DFT results

Pt<sub>5</sub>Li (P4/mmm) by r2SCAN => unit cell volume 88.30 Å³, number of formula units Z 1
CoAl (P2/m) by PET-OMat-S (machine-learned potential) => unit cell volume (Z = 4) 95.90 Å³
ordered Ga<sub>0.6</sub>Al<sub>0.4</sub>P<sub>0.6</sub>As<sub>0.4</sub> (R3m) by PET-OMAD-S+D3(BJ) (machine-learned potential) => conventional cell volume (hexagonal axes) 619.3 Å³, number of atoms in the cell 30
Tl3PO4 (Imm2) by r2SCAN+rVV10 => unit cell volume 283.0 Å³, number of formula units Z 2
In<sub>2</sub>Ga<sub>4</sub>AlN<sub>7</sub> (Imm2) by GFN1-xTB (tight binding) => cell volume (Z = 2) 388.6 Å³
ordered Mg<sub>0.25</sub>Zn<sub>0.75</sub>S<sub>0.5</sub>Se<sub>0.5</sub> (Amm2) by HSE06 => conventional cell volume (16 atoms) 355.2 Å³, volume per atom 22.20 Å³
AuB (P4/nmm) by HSEsol => cell volume 47.97 Å³, number of formula units Z 2, volume per atom 11.99 Å³
GeSeS (Cc) by r2SCAN+rVV10 => unit cell volume 302.5 Å³, number of atoms in the cell 12
Li<sub>2</sub>NiO<sub>2</sub> (P-3m1) by BLYP => unit cell volume (Z = 1) 44.14 Å³, volume per atom 8.828 Å³
Ga3AlAs4 (P-4m2) by N12 => cell volume V 179.7 Å³, number of formula units Z 1
PdNiGe (P-62m) by r2SCAN => volume of the unit cell (Z = 3) 120.3 Å³
willemite-II Si<sub>3</sub>N<sub>4</sub> (I-43d) by LAK => cell volume 268.5 Å³, number of atoms in the cell 28
Ta2W3Ge (R-3m) by MACE-MPA-0 (machine-learned potential) => conventional cell volume (hexagonal axes, Z = 3) 302.9 Å³
Ag<sub>2</sub>In<sub>3</sub> (P-3m1) by r2SCAN => conventional cell volume (5 atoms) 114.5 Å³
RbSn<sub>3</sub> (P6<sub>3</sub>/mmc) by PET-MAD-S 1.6 (machine-learned potential) => cell volume V (Z = 2) 296.8 Å³, volume per atom 37.10 Å³
Al (I4<sub>1</sub>/amd) by r2SCAN => conventional cell volume 75.07 Å³, number of atoms in the cell 4
MnPtO4 (P2/m) by r2SCAN => cell volume V 59.88 Å³, number of atoms in the cell 6
ordered BaAu<sub>2</sub>In<sub>0.5</sub>Ga<sub>1.5</sub> (P-4m2) by r2SCAN => unit cell volume 236.6 Å³, number of atoms in the cell 10
NiHfF<sub>6</sub> (Fm-3m) by HSE06 => unit cell volume 513.6 Å³, number of atoms in the cell 32
Li2MgBr4 (Cmmm) by r2SCAN+D3(BJ)-ATM => cell volume (14 atoms) 322.8 Å³
B5N2P2As (R3m) by r2SCAN+SOC => unit cell volume (hexagonal axes, Z = 3) 294.3 Å³
Y<sub>6</sub>AlGaC<sub>2</sub> (Fm-3m) by HSE12+SOC => unit-cell volume 920.8 Å³, number of formula units Z 4
ScMgRhSn (F-43m) by r2SCAN => unit cell volume 283.8 Å³, number of atoms in the cell 16
ZrRuSn (P4/nmm) by r2SCAN => volume of the conventional unit cell 122.5 Å³, number of atoms in the cell 6, volume per atom 20.42 Å³